Calculated properties

DD-RSH-CAM run on Al₂BiSe₄ (P4/nnc, tetragonal), bromine incorporated on the selenium sublattice finished: transition level (+1/-1) above E_v = 2.47 eV, transition level (+1/-1) below E_c = 0.83 eV
hybrid DFT (HSE06) run on HfLiRbS₃ (Cmcm, orthorhombic), lithium vacancy (remark: further charges may be stable) finished: transition level (+1/-1) above E_v = 0.77 eV, transition level (+1/-1) below E_c = 1.74 eV
r2SCAN+rVV10 with HSE06 band edges run on Ga2AlSb3 (I-4m2), Sb vacancy, site 2c at 0 0.5 0.25 (remark: further charges may be stable) finished: donor level (+1/0) above E_v = 0.29 eV, donor level (+1/0) below E_c = 0.89 eV, acceptor level (0/-1) above E_v = 0.31 eV, acceptor level (0/-1) below E_c = 0.87 eV, transition level (-1/-3) above E_v = 0.92 eV, transition level (-1/-3) below E_c = 0.26 eV
hybrid DFT (HSE06) run on orthorhombic Sr2Si (Pnma), Y on Sr's site, site 4c at 0.15 0.25 0.58 (remark: further charges may be stable) finished: donor level (+1/0) above E_v = 0.82 eV, donor level (+1/0) below E_c = 0.00 eV
hybrid DFT (HSE06) run on amorphous O₆₆.₆₇Hf₁₆.₆₇Si₁₆.₆₇, cobalt incorporated on the silicon site, site-to-site average (remark: this method failed its lab check; a learned potential made the glass) finished: donor level (+1/0) above E_v = 0.71 eV, donor level (+1/0) below E_c = 5.23 eV, acceptor level (0/-1) above E_v = 1.75 eV, acceptor level (0/-1) below E_c = 4.19 eV, double acceptor level (-1/-2) above E_v = 2.72 eV, double acceptor level (-1/-2) below E_c = 3.22 eV
r2SCAN+rVV10 with HSE06 band edges run on rhombohedral indium monoselenide, iodine incorporated on the selenium sublattice, crystallographic site 3a located at 0, 0, 0.28 finished: donor level (+1/0) above E_v = 1.13 eV, donor level (+1/0) below E_c = 0.02 eV
hybrid DFT (HSE06) run on AgZnPO₄ (silver zinc phosphate) (P2₁/c, monoclinic), fluorine incorporated on the oxygen sublattice, 4e Wyckoff site, (x, y, z) = (0.07, 0.12, 0.19) finished: transition level (+1/-1) above E_v = 3.11 eV, transition level (+1/-1) below E_c = 0.49 eV
DD-RSH-CAM run on ordered Mg₀.₂₅Cd₀.₇₅O (P-43m, cubic), lithium incorporated on the magnesium sublattice finished: donor level (+1/0) above E_v = 1.46 eV, donor level (+1/0) below E_c = 1.31 eV, acceptor level (0/-1) above E_v = 1.47 eV, acceptor level (0/-1) below E_c = 1.30 eV
hybrid DFT (HSE06) run on rock salt rubidium hydride, dysprosium incorporated on the rubidium sublattice (remark: further charges may be stable; 4f levels left out) finished: double donor level (+2/+1) above E_v = 2.76 eV, double donor level (+2/+1) below E_c = 1.14 eV
r2SCAN+rVV10 with HSE06 band edges run on ZnBeTe2 (Pmn21), Zn vacancy (remark: further charges may be stable) finished: double acceptor level (-1/-2) above E_v = 0.59 eV, double acceptor level (-1/-2) below E_c = 2.03 eV
r2SCAN+rVV10 with HSE06 band edges run on MgGeTe₂ (R-3m, rhombohedral), fluorine incorporated on the tellurium sublattice finished: donor level (+1/0) above E_v = 0.63 eV, donor level (+1/0) below E_c = 0.00 eV
DFT (r2SCAN) run on beta-gallium(III) oxide, pair made of zirconium incorporated on the gallium sublattice and the oxygen self-interstitial finished: double donor level (+2/+1) above E_v = 0.01 eV, transition level (+1/-1) above E_v = 1.53 eV
DD-RSH-CAM run on SrC₂O₂N₂ (strontium cyanate) (R3c, rhombohedral), fluorine incorporated on the oxygen sublattice, 18b site (0.17, 0.42, 0.54) (remark: further charges may be stable) finished: transition level (+1/-1) above E_v = 4.33 eV, transition level (+1/-1) below E_c = 2.95 eV
hybrid DFT (HSE06) run on TiScSbO₆ (P-31c, trigonal), fluorine incorporated on the oxygen sublattice finished: donor level (+1/0) above E_v = 3.76 eV, donor level (+1/0) below E_c = 0.67 eV, acceptor level (0/-1) above E_v = 3.77 eV, acceptor level (0/-1) below E_c = 0.66 eV
hybrid DFT (HSE06) run on olivine-type calcium thiosilicate, silicon on the sulfur site, crystallographic site 8d, x/a = 0.17, y/b = 0.54, z/c = 0.27 (remark: further charges may be stable) finished: acceptor level (0/-1) above E_v = 3.00 eV, acceptor level (0/-1) below E_c = 1.26 eV, double acceptor level (-1/-2) above E_v = 3.74 eV, double acceptor level (-1/-2) below E_c = 0.51 eV
r2SCAN with HSE06 band edges run on BiScB₂O₆ (R-3, rhombohedral), oxygen self-interstitial (remark: further charges may be stable) finished: donor level (+1/0) above E_v = 0.63 eV, donor level (+1/0) below E_c = 4.50 eV, transition level (0/-2) above E_v = 1.33 eV, transition level (0/-2) below E_c = 3.80 eV
DD-RSH-CAM run on Sn(SeO₃)₂ (tin(IV) selenite) (P2₁/c, monoclinic), oxygen self-interstitial finished: transition level (+2/0) above E_v = 1.15 eV, transition level (+2/0) below E_c = 5.60 eV, transition level (0/-2) above E_v = 5.05 eV, transition level (0/-2) below E_c = 1.70 eV
hybrid DFT (HSE06) run on columbite-type magnesium metavanadate, fluorine incorporated on the oxygen sublattice, crystallographic site 8d, x/a = 0.1, y/b = 0.4, z/c = 0.05 (remark: further charges may be stable) finished: donor level (+1/0) above E_v = 2.24 eV, donor level (+1/0) below E_c = 1.32 eV
hybrid DFT (HSE06) run on HgCu₂SiTe₃Se (Cm, monoclinic), copper vacancy finished: acceptor level (0/-1) above E_v = 0.02 eV, acceptor level (0/-1) below E_c = 0.68 eV
DFT (r2SCAN) run on monoclinic hafnia (P2₁/c, monoclinic), pair made of strontium incorporated on the hafnium sublattice and an oxygen vacancy (remark: at or just beyond a band edge in HSE06) finished: triple acceptor level (-2/-3) above E_v = 4.83 eV
hybrid DFT (HSE06) run on α-Zn₂BaAs₂ (Pnma, orthorhombic), barium vacancy finished: acceptor level (0/-1) above E_v = 0.00 eV, acceptor level (0/-1) below E_c = 0.78 eV, double acceptor level (-1/-2) above E_v = 0.04 eV, double acceptor level (-1/-2) below E_c = 0.74 eV
PBE0 run on cubic indium(III) oxide, pair made of molybdenum incorporated on the indium sublattice and a fluorine interstitial finished: donor level (+1/0) above E_v = 2.93 eV
DFT (r2SCAN) run on amorphous La2Si2O7, C on O's site, mean over sites (remark: the same calculation in HSE06 failed its lab check; a learned potential made the glass) finished: transition level (+2/-1) above E_v = 2.16 eV
DFT (r2SCAN) run on amorphous O₇₁.₄₃Ta₂₈.₅₇, sodium interstitial, site-to-site average (remark: the same calculation in HSE06 failed its lab check; a learned potential made the glass) finished: donor level (+1/0) above E_v = 3.64 eV